formula  method  remark  result
monolayer PdSe<sub>2</sub> stacked on monolayer WTeS  r2SCAN+rVV10 with HSE06 band edges  this method failed a lab check: barrier for holes  band offset VBM(WTeS) − VBM(PdSe<sub>2</sub>) -0.0521 eV
monolayer CH stacked on monolayer GaS  r2SCAN+rVV10 with HSE06 band edges  this method failed a lab check: barrier for holes  band offset VBM(GaS) − VBM(CH) -1.46 eV
monolayer MoSTe stacked on monolayer WTeSe  r2SCAN+rVV10 with HSE06 band edges  this method failed a lab check: barrier for holes  band offset VBM(WTeSe) − VBM(MoSTe) -0.591 eV
monolayer Mo<sub>0.25</sub>W<sub>0.75</sub>S<sub>2</sub> stacked on monolayer PtSeS  r2SCAN+rVV10 with HSE06 band edges  this method failed a lab check: barrier for holes  band offset VBM(PtSeS) − VBM(Mo<sub>0.25</sub>W<sub>0.75</sub>S<sub>2</sub>) -0.748 eV